compound; space group; case; theory; remark; energy of substitution [eV]
Cu₂ZnSnS₄; #31; tellurium on the sulfur site (site 1 of 3), 1 out of 16; SevenNet-0 (machine-learned potential); -; 0.77
MgTe; #160; bismuth on the tellurium site (site 1 of 3), 1 out of 21; DFT-LDA; doubtful: it includes the strain energy of another functional's geometry; 2.74